Computed values

* O6 Sn2 Ti1 [P-31m], lattice fixed to that of ZrSn2O6: r2SCAN computed bandgap energy 2.44 eV
* dolomite-type BaTi(BO3)2: HSE06 computed bandgap energy 4.24 eV
* Al2 Ge2 Yb1, (0001) thin film, thickness ≈ 14 Å: HSE06 computed bandgap energy 0.00 eV
* Al8 Co1 Ga4 La2 Pt1 [I4/mmm]: PBEsol+DMFT computed bandgap energy 0.00 eV
* Sc3Ag3Te2Se4 [C2/m], +2.25% shear strain between [001] and [010]: HSEsol computed bandgap energy 1.19 eV
* S1 Zr1 [Cmcm]: HSE06 computed bandgap energy 0.00 eV; vs observed: S1 Zr1 (NaCl type, Fm-3m): band gap = 0 eV (a metal, no gap)
* H4 Ni1 Rb2, (100) thin film, thickness t ≈ 9 Å (ordered-cell indices), Cl substitution at the outermost H sites: HSE06 computed bandgap energy 2.80 eV
* Cl6 Cs1 Ta1 [C2/c]: HSE06 computed bandgap energy 4.03 eV